Computed values

Crystal, Symmetry, Theory, Shear modulus [GPa], Young's modulus (Y) [GPa], Poisson ratio, Crystallographic density Dx [g/cc], Bulk modulus (K) [GPa], Elastic anisotropy (universal index)
Ca5Rh2Au, I4/mcm, DFT (r2SCAN), 17.3, 45.6, 0.32, 4.87, 40.2, 0.58
ZrVSi, P4/nmm, DFT (r2SCAN), 78.1, 201, 0.28, 5.78, 155, 4.6
Ca₂Ag₃AsO₆, "C2/m, no. 12", DFT (r2SCAN), 33.2, 90.2, 0.36, 5.50, 101, 5.6
PdGeSe4, P2/m, r2SCAN+rVV10, 21.6, 54.1, 0.25, 6.07, 24.4, 6.0